Within DFT-r2SCAN, RbNa₂TmF₆ in R3, #146 is found to have a unit cell volume (hexagonal axes, Z = 3) of 483.6 Å³. hcp iron in P6₃/mmc, #194 was studied in vdW-DF-cx, where its unit-cell volume equals 19.74 Å³ and its number of atoms in the cell equals 2.